Compound & Functional & Interfacial energy γ [J/m^2] \\
\hline
HfRh deposited on O-terminated diamond(111) & r2SCAN & -7.09 \\
LaRh$_{3}$ deposited on CdS(0001) & r2SCAN & -0.70 \\
TiAl deposited on AlAs(110) & r2SCAN & 0.26 \\
Ga deposited on AlGaN$_{2}$(10$\bar{1}$0) & r2SCAN & 1.31 \\
Y3Si5 on GaP(110) & r2SCAN & 0.52 \\
TiH$_{2}$ deposited on Si(001) & r2SCAN & 1.23 \\
IrSi deposited on ZnTe(001) & r2SCAN & 1.44 \\